{"formula": "antiperovskite InNi3N", "xc": "DFT-r2SCAN", "cell volume [Å³]": 56.50, "number of formula units Z": 1}
{"formula": "L10 FeNi", "sg": "P4/mmm", "xc": "EAM (force field)", "cell volume [Å³]": 20.64, "number of formula units Z": 1, "volume per atom [Å³]": 10.32}
{"formula": "ZnAgLaSr", "sg": "Pm", "xc": "DFT-PBEsol", "cell volume (Z = 1) [Å³]": 112.5}
{"formula": "Sr2Pd4InSn3", "sg": "P-4m2", "xc": "DFT-r2SCAN", "cell volume (Z = 1) [Å³]": 232.6, "volume per atom [Å³]": 23.26}